Computed values

Task: estimate the PET-OMat-S (machine-learned potential) result for Cd_Mg (next to 12 Mg) in Mg7Au [Fm-3m, No. 225] (sublattice concentration 1/56).
Answer: substitution energy E_sub -0.5 eV

Q: What does PET-OMat-S (machine-learned potential) give for Sb_Y in YB6 [Pm-3m, No. 221] (sublattice concentration 1/8)?
A: The substitution energy E_sub is 6.4 eV.

Q: What does DFT (PBEsol) give for Cl substituting for S (site 1 of 3) in La3NiInS7 [P63] (1 in 14) (remark: not the ground state)?
A: The substitution energy E_sub is -0.3 eV.

Q: What does HSE06 hybrid DFT give for Sc_Zr in CaZrP2 [R-3m, No. 166] (sublattice concentration 1/7) (remark: doubtful: it includes the strain energy of another functional's geometry)?
A: The substitution energy E_sub is 0.4 eV.